DFT results

MACE-MPA-0+D3(BJ) (machine-learned potential) run on La4N2Te3 (Pnnm) finished: volume of the unit cell (Z = 2) = 525.1 Å³
PBE+D3 run on orpiment (As2S3) (P21/c) finished: conventional cell volume (20 atoms) = 439.6 Å³